Simulation summary

[r²SCAN+rVV10] orthorhombic Ag3Sn(001) grown on rhombohedral LiNbO3(11-20): minimum interfacial distance = 2.25 Å, interfacial dipole = -0.0162 eV
[r²SCAN+rVV10] hexagonal Re(0001) grown on monoclinic Te2O5(001): minimum interfacial distance = 1.98 Å, interfacial dipole = -0.466 eV
[r²SCAN+rVV10] trigonal Te(10-10) grown on tetragonal FeGa3(101): minimum interfacial distance = 2.35 Å
[r²SCAN+rVV10] pyrite-type PdSb2(111) grown on hexagonal MoTe2(0001): minimum interfacial distance = 2.68 Å
[r²SCAN+rVV10] hexagonal Co(0001) grown on cubic GaP(111)B: minimum interfacial distance = 2.18 Å, interfacial dipole = -0.726 eV
[r²SCAN+rVV10] hexagonal C(0001) grown on cubic Ge(100): minimum interfacial distance = 3.37 Å, interfacial dipole = -0.19 eV
[r²SCAN+rVV10] orthorhombic Cr3C2(101) grown on monoclinic BiS2(10-1): minimum interfacial distance = 2.15 Å
[r²SCAN+rVV10] P63/mmc Pr(0001) on I41/a CaWO4(112): minimum interfacial distance = 2.35 Å, interfacial dipole = -0.501 eV